Simulation summary

Ba2Sr6Ni in Fm-3m, No. 225 by r2SCAN -> principal EFG component Vzz at the Ba site 0.00 ×10²¹ V/m², principal EFG component Vzz at the Sr site -2.88 ×10²¹ V/m², EFG asymmetry parameter η at the Sr site 0.00, magnitude of CQ(Sr) 21.3 MHz, Sr NQR frequency ν_NQR (highest line) 3.54 MHz, principal EFG component Vzz at the Ni site 0.00 ×10²¹ V/m²
Y3Co2In in P4/mmm by r2SCAN (remark: metallic, and in good metals electrons carry most of the heat) -> K/G 1.56, longitudinal wave speed cL 4.53 km/s, shear sound velocity 2.66 km/s, Debye-averaged speed of sound 2.95 km/s, Debye temperature 314 K, minimum phonon thermal conductivity 0.70 W/(m·K)
BaSr3In4P4 in I4mm by PBEsol -> density of states N(E) averaged over approximately EF ± 0.4 eV 0.302 states/eV per atom
Ho5NiSb2 in Pnma, No. 62 by r2SCAN+rVV10 -> Ho 5d contribution to N(EF) in states per eV per Ho atom 0.59, Ni 3d contribution to N(EF) in states per eV per Ni atom 0.24, Sb 5s contribution to N(EF) in states per eV per Sb atom 0.008, Sb 5p contribution to N(EF) in states per eV per Sb atom 0.078
L12 FePd3 in Pm-3m by r2SCAN -> vibrational free energy at 50 K 27 meV per atom, vibrational free energy at 100 K 23 meV per atom, vibrational free energy at 200 K 2 meV per atom, vibrational free energy at 298 K -29 meV per atom, vibrational free energy at 600 K -170 meV per atom, vibrational free energy at 1000 K -416 meV per atom
Mn2Te2Se in R-3m, No. 166 by r2SCAN+rVV10 -> μ_0M_s 0.77 T, P(EF) 99 %
K2PdS8O26 in P-1, No. 2 by r2SCAN -> elastic stiffness C11 34.9 GPa, elastic stiffness C12 6.0 GPa, elastic stiffness C13 14.3 GPa, elastic stiffness C22 17.3 GPa, elastic stiffness C23 8.3 GPa, elastic stiffness C33 35.2 GPa
HfTaMn2Ir2Al2 in P-4m2, No. 115 by r2SCAN -> shear modulus 63.0 GPa, Young modulus 169 GPa, ν 0.34, ρ 12.3 g/cm³, B 176 GPa, universal anisotropy 3.3
Pt2AgZn in Pmm2, No. 25 by SevenNet-0 (machine-learned potential) -> lowest zone-centre optic mode frequency (negative when imaginary) 37.18 cm^-1
Na2ZnGe2Se6 in I4/mcm by revTPSS -> computed band gap Eg 1.5 eV; vs expt.: Na2ZnGe2Se6 (tetragonal): band gap = 2.36 eV
AlCrW2O8 in P2/c, No. 13 by r2SCAN+U and HSE06 -> largest ωLO among the polar modes 841 cm^-1
Ga0.1Sc0.9TaO4 in P2/c, No. 13, randomly substituted solid solution by HSE06 -> computed fundamental gap including spin–orbit effects 5.67 eV
ZrTa2C in Cmmm, No. 65 by optPBE-vdW -> density of states N(E) averaged over approximately EF ± 0.2 eV 0.542 states/eV per atom, average Fermi velocity 3.592 10⁵ m/s
Nb4CrMn2Be6 in R-3m, double counting: fixed, bands: r2scan, kelvin: 600 by r2SCAN+DMFT at 600 K with a fixed double counting -> relative DMFT spectral weight of the magnetic ions at the poorer gap edge (taken as 0 for no gap or a gap set by a wide band) 0.00 %
RbLi2BN2 in I4/mmm, No. 139 by PET-OMAD-S+D3(BJ) (machine-learned potential) -> Hill shear modulus 26.86 GPa, Young's modulus E in the Hill approximation 70.71 GPa, single-crystal elastic constant C11 89.26 GPa, single-crystal elastic constant C12 72.90 GPa, single-crystal elastic constant C13 37.18 GPa, single-crystal elastic constant C33 106.0 GPa
anti-CdCl2-type Cs2O in R-3m, Tm on Cs's site, in the growth that favours it most by r2SCAN+rVV10 with HSE06 band edges (remark: further charges may be stable) -> ΔEf(q = +2) with the Fermi energy at the VBM -1.44 eV, ΔEf(q = 0) with the Fermi energy at the VBM 1.68 eV